r2SCAN run on SrZn(SO4)2 (R-3) finished: energy above the ground-state hull = 24 meV/atom, cohesive energy (E_coh) = 4.63 eV/atom, density = 4.07 g cm⁻³
r2SCAN run on RuSr2LiN4 (No. 11) finished: energy above the ground-state hull = 0.0 meV/atom, cohesive energy (E_coh) = 4.42 eV/atom, density = 4.82 g cm⁻³